According to DFT-r2SCAN, Cu<sub>2</sub>HgO<sub>4</sub> in No. 141 has an energy above the convex hull of 40 meV atom⁻¹, a cohesion energy of 3.32 eV/atom, a density ρ of 7.47 g/cm³ and an E<sub>form</sub> (SOC) of -0.523 eV/atom.

According to WC, the (10-10) surface of MgFe2 in P63/mmc (8.3 Å film) has a density of states N(E) averaged over approximately E<sub>F</sub> ± 0.2 eV of 0.930 states/eV per atom, a spin polarization ratio near the Fermi energy of -46.12 % and a largest local magnetic moment (spin contribution) of 2.910 μB.

At the DFT-r2SCAN level, Ba<sub>2</sub>Zn<sub>3</sub> in No. 166 shows a partial DOS of Ba 5d states at E<sub>F</sub> per eV and Ba atom of 1.23 and a partial DOS of Zn 3d states at E<sub>F</sub> per eV and Zn atom of 0.005.

According to DFT-r2SCAN, V<sub>2</sub>Mn<sub>2</sub>Fe<sub>2</sub>GeSi in No. 115 has a formation enthalpy of -0.27 eV/atom.

At the r²SCAN with HSE06 band edges level, a Zn<sub>Cd</sub> center in ordered Cd<sub>0.8</sub>Zn<sub>0.2</sub>S in No. 160 (site 3a at 0 0 0.2, in the growth that favours it most) shows a defect formation energy at the valence band maximum (q = +2) of 0.88 eV and a defect formation energy at the valence band maximum (q = 0) of -0.02 eV.

According to DFT-HSE06, Ta2VIr3Rh3Zn3 in Imm2 has a calculated band gap of 0.00 eV.

At the DFT-r2SCAN level, Co<sub>3</sub>Ga<sub>3</sub>Ge in No. 166 shows a real part of the dielectric function at 633 nm of -3.0 and an ε<sub>2</sub> at 633 nm of 14.

At the r²SCAN+rVV10 level, Ba<sub>2</sub>LaAlS<sub>5</sub> in No. 36 (at 300 K) shows a phononic part of the thermal conductivity of 2.2 W m⁻¹ K⁻¹, an isotopically pure lattice thermal conductivity of 2.3 W m⁻¹ K⁻¹, a lattice thermal conductivity at a crystallite size of 100 nm of 1.6 W m⁻¹ K⁻¹, a thermal diffusivity due to phonons of 1.6 mm²/s, a constant-volume heat capacity of 1.40 MJ/(m³ K) and a C<sub>v</sub>-weighted anharmonic phonon linewidth as % of frequency of 1.7.

According to r²SCAN+rVV10, In<sub>4</sub>GeSb<sub>2</sub>Po in No. 121 has a formation enthalpy of -0.16 eV/atom.

At the DFT-r2SCAN level, Eu<sub>4</sub>Mg<sub>3</sub>H<sub>14</sub> in No. 189 shows an energy above the convex hull of 3 meV atom⁻¹, a cohesion energy of 2.73 eV/atom and a density ρ of 4.63 g/cm³.

At the r²SCAN+rVV10 level, Na5NpTe4 in Immm shows a VB1–VB2 splitting in the spin channel of the VBM of 0.00 eV.

At the DFT-r2SCAN level, CaSc<sub>2</sub>Ga<sub>3</sub> in No. 123 shows a Sc 3d orbital occupancy per atom of 1.9, a normalized first moment of the occupied Sc 3d projected density of states about E<sub>F</sub> of -2.04 eV, a Ga 4s orbital occupancy per atom of 1.3, a normalized first moment of the occupied Ga 4s projected density of states about E<sub>F</sub> of -6.46 eV, a Ga 4p orbital occupancy per atom of 2.5 and a normalized first moment of the occupied Ga 4p projected density of states about E<sub>F</sub> of -2.36 eV.

At the DFT-r2SCAN level, perovskite CsCaH3 in Pm-3m shows an energy above the convex hull of 6 meV atom⁻¹, a cohesion energy of 2.46 eV/atom and a density ρ of 3.00 g/cm³.

At the r²SCAN+U level, NiV<sub>5</sub>(PO<sub>4</sub>)<sub>6</sub> in No. 1 shows an energy above the convex hull of 62 meV atom⁻¹ and a density ρ of 3.44 g/cm³.

At the DFT-r2SCAN level, chalcopyrite BeSiAs2 in I-42d shows a largest component of the Pockels tensor of 0.94 pm/V, a largest product of the cubed refractive index and the Pockels coefficient of 28.0 pm/V and a maximum electro-optic figure of merit n³r/ε (ε along the field) of 2.63 pm/V.

At the r²SCAN+rVV10 with HSE06 band edges level, orthorhombic AlInN<sub>2</sub>(010) [wurtzite (10-10)] covered by monoclinic InTaO<sub>4</sub>(010) shows a valence band step from AlInN<sub>2</sub> to InTaO<sub>4</sub> of -1.91 eV and a conduction band step from AlInN<sub>2</sub> to InTaO<sub>4</sub> of 0.94 eV.